{"compound": "cubic BeSe2", "space_group": "Pa-3, cubic", "method": "PET-OMat-S (machine-learned potential)", "volume of the unit cell (12 atoms) [Å³]": 210.3}
{"compound": "Gd2Zn2In", "space_group": "P4/mbm", "method": "HSE12s", "volume of the unit cell (Z = 2) [Å³]": 238.8}